Simulation summary

PBEsol predicts that monoclinic Rb2ThAu2S4 (C2/m) has a volume of the unit cell (Z = 2) of 454.5 Å³.
MACE-MPA-0 (machine-learned potential) gives rhombohedral Mg2CdZn2Se5 (R3m) a volume of the unit cell (hexagonal axes) of 791.4 Å³ and a number of formula units Z of 3.
PET-OMAD-S (machine-learned potential) predicts that trigonal InGaAlP3 (P3m1) has a volume of the conventional unit cell of 131.6 Å³ and a number of formula units Z of 1.
LDA gives Ge3SSe2 (Immm) a volume of the unit cell (Z = 2) of 242.2 Å³ and a volume per atom of 20.19 Å³.
PET-OMAD-S (machine-learned potential) predicts that tetragonal Zr2HfCN2 (I4/mmm) has a volume of the conventional unit cell (12 atoms) of 143.4 Å³.
r2SCAN gives BaPdAg2In (Imm2) a unit cell volume of 246.4 Å³ and a number of atoms in the cell of 10.
PBE predicts that rhombohedral TaNb4C5 (R-3m) has a unit cell volume (hexagonal axes) of 338.0 Å³ and a number of formula units Z of 3.
LDA predicts that cubic KBaTa2O6 (Fm-3m) has a unit cell volume of 513.0 Å³ and a number of atoms in the cell of 40.
rVV10 gives B1 sodium bromide a unit-cell volume of 210.3 Å³, a number of atoms in the cell of 8 and a volume per atom of 26.29 Å³.
r2SCAN+D3(BJ) gives monoclinic Ga2Te2Se (Cm) a unit cell volume of 595.7 Å³ and a number of atoms in the cell of 20.
r2SCAN+D3(BJ)-ATM gives monoclinic AuCuZn4 (C2/m) a cell volume V (Z = 2) of 166.7 Å³.
r2SCAN+U+rVV10 gives MoSiO2(PO4) (C2/c) a unit cell volume of 897.1 Å³, a number of atoms in the cell of 72 and a volume per atom of 12.46 Å³.